First-principles data

| Formula | Symmetry | Method | Result |
|---|---|---|---|
| La$_{2}$Pd$_{3}$CuGe$_{4}$ | P$\bar{4}$m2, tetragonal | r²SCAN | lanthanum electric field gradient (V$_{zz}$) 4.24 ×10²¹ V/m²; EFG asymmetry (La) 0.38; La NQCC (absolute value) 21.1 MHz; highest zero-field quadrupole resonance frequency of the La nuclei 4.46 MHz; copper electric field gradient (V$_{zz}$) -0.30 ×10²¹ V/m²; EFG asymmetry (Cu) 0.00 |
| PtVTe$_{3}$S | P3m1, trigonal | r²SCAN+D3(BJ) | density of states N(E) averaged over approximately E$_{F}$ ± 0.2 eV 0.468 states/eV per atom; spin polarization near the Fermi level 43.89 %; modulus of rigidity (Hill average) 22.26 GPa; E$_{VRH}$ 57.70 GPa; C$_{11}$ 109.7 GPa; C$_{12}$ 47.72 GPa |
| Tl$_{2}$IrBr$_{2}$F$_{4}$ | C2/m, monoclinic | r²SCAN+rVV10 | total magnetic moment per atom 0.11 μB per atom |
| C8H24MnN2Se10Sn4 | I-4 | r²SCAN+rVV10 | avg. Bader charge (N) -1.06 e; avg. Bader charge (H) 0.08 e; avg. Bader charge (Mn) 1.12 e; avg. Bader charge (Sn) 1.27 e; avg. Bader charge (C) 0.23 e; avg. Bader charge (Se) -0.78 e |